- NbSbO4 (space group No. 9): r2SCAN meta-GGA mass density 5.62 g/cc, formation energy ΔE_cp relative to the most competing phases 5 meV/atom, E_coh 5.69 eV per atom; vs lab value: NbSbO4 (stibiocolumbite, Pna21): density = 5.68 g/cm³ (calculated from unit cell, X-ray)
- Li2TlPb (space group No. 225): r2SCAN meta-GGA mass density 8.29 g/cc, formation energy ΔE_cp relative to the most competing phases 1 meV/atom, E_coh 2.30 eV per atom, total DOS at the Fermi energy 0.35 per eV per atom
- CaRhO3 (space group Cmcm): GGA-PBEsol mass density 5.81 g/cc, total DOS at the Fermi energy 0.35 per eV per atom
- Na2PoTe (space group No. 63): r2SCAN+rVV10 mass density 4.77 g/cc, formation energy ΔE_cp relative to the most competing phases 92 meV/atom, E_coh 2.55 eV per atom
- Ac2GeCl2 (space group No. 164): r2SCAN+rVV10 mass density 6.32 g/cc, formation energy ΔE_cp relative to the most competing phases -22 meV/atom, E_coh 4.89 eV per atom
- TiOF (space group No. 123): r2SCAN meta-GGA mass density 4.29 g/cc, formation energy ΔE_cp relative to the most competing phases 0 meV/atom, E_coh 6.18 eV per atom, total DOS at the Fermi energy 0.38 per eV per atom; vs lab value: TiOF (rutile, P42/mnm): density = 4.22 g/cm³ (X-ray density, X-ray cell)
- Rb2HgSe2 (space group No. 72): GGA-PBE mass density 4.72 g/cc, E_coh 2.24 eV per atom
- SrZnH4 (space group No. 88): r2SCAN meta-GGA mass density 3.50 g/cc, formation energy ΔE_cp relative to the most competing phases 40 meV/atom, E_coh 2.48 eV per atom
- K2SiOTe2 (space group No. 36): r2SCAN meta-GGA mass density 3.24 g/cc, E_coh 3.74 eV per atom
- CsLa2Br4Cl (space group I4/mcm): r2SCAN meta-GGA mass density 4.70 g/cc, formation energy ΔE_cp relative to the most competing phases 35 meV/atom, E_coh 4.02 eV per atom
- CoHf2O5 (space group No. 63): GGA-PBE mass density 7.58 g/cc, formation energy ΔE_cp relative to the most competing phases 121 meV/atom, E_coh 6.88 eV per atom
- Sm3Mg2N5S2 (space group P4/nmm): r2SCAN+rVV10 mass density 5.15 g/cc, formation energy ΔE_cp relative to the most competing phases 48 meV/atom
- RbAgBi2O4 (space group No. 12): r2SCAN meta-GGA mass density 6.63 g/cc
- layered LiVO2: r2SCAN+U mass density 4.17 g/cc, formation energy ΔE_cp relative to the most competing phases -38 meV/atom; vs lab value: density = 4.4 g/cm³
- Zn3SeO6 (space group No. 146): r2SCAN meta-GGA mass density 6.16 g/cc, formation energy ΔE_cp relative to the most competing phases 75 meV/atom, E_coh 3.60 eV per atom
- Cs3TaTe4 (space group No. 161): r2SCAN meta-GGA mass density 4.62 g/cc, formation energy ΔE_cp relative to the most competing phases -93 meV/atom
- CoRh2Te4 (space group C2/m), no spin: GGA-PBE mass density 8.57 g/cc, E_coh 4.01 eV per atom, total DOS at the Fermi energy 0.76 per eV per atom
- AuBr2Cl (space group C2/m): r2SCAN+rVV10 mass density 5.44 g/cc, E_coh 2.25 eV per atom
- YAu2Ga3 (space group No. 191): r2SCAN meta-GGA mass density 10.23 g/cc, formation energy ΔE_cp relative to the most competing phases 121 meV/atom, E_coh 3.71 eV per atom, total DOS at the Fermi energy 0.28 per eV per atom
- RbNi4O6 (space group R-3m): r2SCAN+rVV10 mass density 4.46 g/cc, E_coh 4.59 eV per atom, total DOS at the Fermi energy 0.17 per eV per atom
- Na2Mg(CO3)2 (space group No. 147): r2SCAN meta-GGA mass density 2.52 g/cc, E_coh 5.27 eV per atom; vs lab value: Na2Mg(CO3)2 (R-3): density = 2.729 g/cm³ (288 K)
- rhombohedral KNbO3: r2SCAN meta-GGA mass density 4.60 g/cc, E_coh 5.92 eV per atom; vs lab value: KNbO3 (Amm2): density = 4630 kg/m³, or 4.63 g/cm³ (single crystal)
- orthorhombic perovskite CsEuBr3 (space group No. 62): GGA-PBE mass density 4.19 g/cc, formation energy ΔE_cp relative to the most competing phases -21 meV/atom, E_coh 3.34 eV per atom
- Sr2Cu2O5 (space group No. 46): GGA-PBEsol mass density 5.51 g/cc, total DOS at the Fermi energy 0.30 per eV per atom
- CePd6Bi (space group No. 123): r2SCAN meta-GGA mass density 11.76 g/cc, formation energy ΔE_cp relative to the most competing phases 15 meV/atom, E_coh 4.38 eV per atom, total DOS at the Fermi energy 0.48 per eV per atom
- Ca3Hg4Po (space group No. 166): r2SCAN meta-GGA mass density 8.31 g/cc, formation energy ΔE_cp relative to the most competing phases 35 meV/atom, E_coh 2.05 eV per atom, total DOS at the Fermi energy 0.32 per eV per atom
- NiMnO3 (space group No. 63): r2SCAN+rVV10 mass density 5.93 g/cc, E_coh 4.96 eV per atom
- NiIrBe2 (space group No. 225): r2SCAN meta-GGA mass density 11.42 g/cc, formation energy ΔE_cp relative to the most competing phases -72 meV/atom, E_coh 5.44 eV per atom, total DOS at the Fermi energy 0.24 per eV per atom
- Ta3WTe2 (space group No. 51): r2SCAN+rVV10 mass density 12.88 g/cc, formation energy ΔE_cp relative to the most competing phases 109 meV/atom, E_coh 6.57 eV per atom, total DOS at the Fermi energy 0.70 per eV per atom
- GdRu2 (space group P63/mmc): r2SCAN meta-GGA mass density 11.11 g/cc, formation energy ΔE_cp relative to the most competing phases -113 meV/atom, E_coh 5.79 eV per atom, total DOS at the Fermi energy 0.97 per eV per atom
- Os8IrCu (space group No. 160): GGA-PBE mass density 20.85 g/cc, E_coh 7.78 eV per atom, total DOS at the Fermi energy 0.74 per eV per atom
- LiIn2SbS2 (space group No. 119): r2SCAN meta-GGA mass density 4.41 g/cc, formation energy ΔE_cp relative to the most competing phases 89 meV/atom, E_coh 3.22 eV per atom